Computed values

r2SCAN+rVV10 run on La6Sn2SbTe3 (space group C2/m) finished: plasma frequency = 2.58 eV, rms Fermi velocity = 6.04 ×10⁵ m/s, resistivity times mean free path = 46.0 ×10⁻¹⁶ Ω m², lowest plasma frequency = 2.23 eV, highest plasma frequency = 2.80 eV, resistivity times mean free path along best axis = 40.1 ×10⁻¹⁶ Ω m²
r2SCAN run on CuAu2Al2 (space group Pmmn) finished: plasma frequency = 7.20 eV, rms Fermi velocity = 10.4 ×10⁵ m/s, resistivity times mean free path = 10.2 ×10⁻¹⁶ Ω m², lowest plasma frequency = 6.20 eV, highest plasma frequency = 7.72 eV, resistivity times mean free path along best axis = 9.00 ×10⁻¹⁶ Ω m²
r2SCAN run on Rh2CuAl3 (space group P4/mmm, No. 123) finished: plasma frequency = 4.89 eV, rms Fermi velocity = 7.54 ×10⁵ m/s, resistivity times mean free path = 16.7 ×10⁻¹⁶ Ω m², lowest plasma frequency = 4.78 eV, highest plasma frequency = 5.12 eV, resistivity times mean free path along best axis = 13.4 ×10⁻¹⁶ Ω m²
r2SCAN run on PdPtAuAl (space group P4mm, No. 99) finished: plasma frequency = 6.98 eV, rms Fermi velocity = 10.1 ×10⁵ m/s, resistivity times mean free path = 10.8 ×10⁻¹⁶ Ω m², lowest plasma frequency = 6.57 eV, highest plasma frequency = 7.75 eV, resistivity times mean free path along best axis = 8.95 ×10⁻¹⁶ Ω m²
r2SCAN run on V4SnC2Sb (space group P-6m2, No. 187) finished: plasma frequency = 4.11 eV, rms Fermi velocity = 3.81 ×10⁵ m/s, resistivity times mean free path = 11.9 ×10⁻¹⁶ Ω m², lowest plasma frequency = 2.85 eV, highest plasma frequency = 4.61 eV, resistivity times mean free path along best axis = 9.04 ×10⁻¹⁶ Ω m²
r2SCAN run on Ba2NiCuZn6 (space group Fm-3m, No. 225) finished: plasma frequency = 3.76 eV, rms Fermi velocity = 4.60 ×10⁵ m/s, resistivity times mean free path = 17.2 ×10⁻¹⁶ Ω m²
r2SCAN run on Ti6CoTe2 (space group P-62m, No. 189) finished: plasma frequency = 2.68 eV, rms Fermi velocity = 2.49 ×10⁵ m/s, resistivity times mean free path = 17.4 ×10⁻¹⁶ Ω m², lowest plasma frequency = 1.40 eV, highest plasma frequency = 4.21 eV, resistivity times mean free path along best axis = 7.18 ×10⁻¹⁶ Ω m²
r2SCAN+rVV10 run on YMgTe2 (space group Amm2, No. 38) finished: plasma frequency = 0.79 eV, rms Fermi velocity = 2.15 ×10⁵ m/s, resistivity times mean free path = 185 ×10⁻¹⁶ Ω m², lowest plasma frequency = 0.23 eV, highest plasma frequency = 1.01 eV, resistivity times mean free path along best axis = 117 ×10⁻¹⁶ Ω m²
r2SCAN run on LaRh6In5 (space group Cmmm, No. 65) finished: plasma frequency = 3.29 eV, rms Fermi velocity = 4.84 ×10⁵ m/s, resistivity times mean free path = 23.5 ×10⁻¹⁶ Ω m², lowest plasma frequency = 3.03 eV, highest plasma frequency = 3.55 eV, resistivity times mean free path along best axis = 17.6 ×10⁻¹⁶ Ω m²
r2SCAN run on Rh7Sn3B2 (space group Cmmm, No. 65) finished: plasma frequency = 2.13 eV, rms Fermi velocity = 2.72 ×10⁵ m/s, resistivity times mean free path = 32.2 ×10⁻¹⁶ Ω m², lowest plasma frequency = 1.49 eV, highest plasma frequency = 2.68 eV, resistivity times mean free path along best axis = 22.6 ×10⁻¹⁶ Ω m²
r2SCAN run on HfNb2Si2 (space group P4/mbm) finished: plasma frequency = 2.66 eV, rms Fermi velocity = 4.61 ×10⁵ m/s, resistivity times mean free path = 33.5 ×10⁻¹⁶ Ω m², lowest plasma frequency = 2.39 eV, highest plasma frequency = 3.13 eV, resistivity times mean free path along best axis = 24.8 ×10⁻¹⁶ Ω m²
r2SCAN run on Ni3Cu (space group P-6m2, No. 187) finished: plasma frequency = 6.28 eV, rms Fermi velocity = 4.57 ×10⁵ m/s, resistivity times mean free path = 7.53 ×10⁻¹⁶ Ω m², lowest plasma frequency = 5.54 eV, highest plasma frequency = 6.61 eV, resistivity times mean free path along best axis = 6.30 ×10⁻¹⁶ Ω m²
r2SCAN run on HfNb5C4 (space group C2/m, No. 12) finished: plasma frequency = 3.01 eV, rms Fermi velocity = 3.58 ×10⁵ m/s, resistivity times mean free path = 21.7 ×10⁻¹⁶ Ω m², lowest plasma frequency = 2.22 eV, highest plasma frequency = 3.48 eV, resistivity times mean free path along best axis = 16.8 ×10⁻¹⁶ Ω m²
r2SCAN+U run on Ba3Mn2O6 (space group I4/mmm, No. 139) finished: plasma frequency = 1.22 eV, rms Fermi velocity = 2.32 ×10⁵ m/s, resistivity times mean free path = 94.0 ×10⁻¹⁶ Ω m², lowest plasma frequency = 0.01 eV, highest plasma frequency = 1.50 eV, resistivity times mean free path along best axis = 62.7 ×10⁻¹⁶ Ω m²
r2SCAN run on V4NiRh4 (space group I4/mmm, No. 139) finished: plasma frequency = 2.43 eV, rms Fermi velocity = 1.69 ×10⁵ m/s, resistivity times mean free path = 15.7 ×10⁻¹⁶ Ω m², lowest plasma frequency = 2.21 eV, highest plasma frequency = 2.82 eV, resistivity times mean free path along best axis = 12.0 ×10⁻¹⁶ Ω m²
r2SCAN+rVV10 run on Pb2AsAt (space group R-3m, No. 166) finished: plasma frequency = 0.84 eV, rms Fermi velocity = 4.61 ×10⁵ m/s, resistivity times mean free path = 350 ×10⁻¹⁶ Ω m², lowest plasma frequency = 0.71 eV, highest plasma frequency = 0.90 eV, resistivity times mean free path along best axis = 323 ×10⁻¹⁶ Ω m²
r2SCAN run on Tm5Co4Si14 (space group P21/c, No. 14) finished: plasma frequency = 1.91 eV, rms Fermi velocity = 2.80 ×10⁵ m/s, resistivity times mean free path = 42.4 ×10⁻¹⁶ Ω m², lowest plasma frequency = 0.96 eV, highest plasma frequency = 2.24 eV, resistivity times mean free path along best axis = 29.3 ×10⁻¹⁶ Ω m²
r2SCAN run on MgTa4Pt5 (space group P4/mmm, No. 123) finished: plasma frequency = 5.20 eV, rms Fermi velocity = 6.62 ×10⁵ m/s, resistivity times mean free path = 12.8 ×10⁻¹⁶ Ω m², lowest plasma frequency = 3.23 eV, highest plasma frequency = 5.94 eV, resistivity times mean free path along best axis = 9.95 ×10⁻¹⁶ Ω m²
r2SCAN run on Sc3Ni20P6 (space group Fm-3m, No. 225) finished: plasma frequency = 2.02 eV, rms Fermi velocity = 2.07 ×10⁵ m/s, resistivity times mean free path = 26.4 ×10⁻¹⁶ Ω m²
r2SCAN run on La2RuAuN (space group P4/mmm, No. 123) finished: plasma frequency = 4.34 eV, rms Fermi velocity = 6.32 ×10⁵ m/s, resistivity times mean free path = 17.1 ×10⁻¹⁶ Ω m², lowest plasma frequency = 4.31 eV, highest plasma frequency = 4.42 eV, resistivity times mean free path along best axis = 17.0 ×10⁻¹⁶ Ω m²
r2SCAN run on Mg8Ni2In (space group C2/m, No. 12) finished: plasma frequency = 4.90 eV, rms Fermi velocity = 7.00 ×10⁵ m/s, resistivity times mean free path = 15.5 ×10⁻¹⁶ Ω m², lowest plasma frequency = 4.39 eV, highest plasma frequency = 5.39 eV, resistivity times mean free path along best axis = 13.8 ×10⁻¹⁶ Ω m²
r2SCAN run on Pd7Zn (space group I4/mmm) finished: plasma frequency = 5.14 eV, rms Fermi velocity = 3.60 ×10⁵ m/s, resistivity times mean free path = 8.73 ×10⁻¹⁶ Ω m², lowest plasma frequency = 4.34 eV, highest plasma frequency = 5.50 eV, resistivity times mean free path along best axis = 7.65 ×10⁻¹⁶ Ω m²
r2SCAN run on Sc2NiCuGa4 (space group Amm2) finished: plasma frequency = 3.38 eV, rms Fermi velocity = 5.23 ×10⁵ m/s, resistivity times mean free path = 24.0 ×10⁻¹⁶ Ω m², lowest plasma frequency = 2.46 eV, highest plasma frequency = 3.91 eV, resistivity times mean free path along best axis = 17.7 ×10⁻¹⁶ Ω m²
r2SCAN run on RhPt2Zn (space group P4/mmm) finished: plasma frequency = 5.66 eV, rms Fermi velocity = 5.61 ×10⁵ m/s, resistivity times mean free path = 9.56 ×10⁻¹⁶ Ω m², lowest plasma frequency = 3.60 eV, highest plasma frequency = 6.45 eV, resistivity times mean free path along best axis = 7.29 ×10⁻¹⁶ Ω m²